HSE gives ReNi₂ (Cmcm) a conventional cell volume (Z = 4) of 139.9 Å³.
PET-OMat-S+D3(BJ) (machine-learned potential) gives Ga₄Al₄Te₃SeS₄ (P3m1) a conventional cell volume of 396.4 Å³, a number of formula units Z of 1 and a volume per atom of 24.77 Å³.
HSE06+D3 gives AsSeBr (P2₁/m) a conventional cell volume of 163.1 Å³ and a number of formula units Z of 2.
r2SCAN+D3(BJ) predicts that Zn₂HgSe₃ (P1) has a conventional cell volume (Z = 2) of 264.9 Å³.
r²SCAN gives Hf₃P₂ (Pnma) a conventional cell volume (20 atoms) of 358.0 Å³.
mBEEF predicts that RhPtAl₂ (Pmmm) has a conventional cell volume (4 atoms) of 54.01 Å³.
MACE-MPA-0 (machine-learned potential) predicts that Ti3CoPt2Si3 (P3m1) has a conventional cell volume of 148.2 Å³, a number of atoms in the cell of 9 and a volume per atom of 16.47 Å³.
GFN1-xTB (tight binding) predicts that HfGeSi₄N₈ (Pm) has a conventional cell volume of 168.7 Å³, a number of atoms in the cell of 14 and a volume per atom of 12.05 Å³.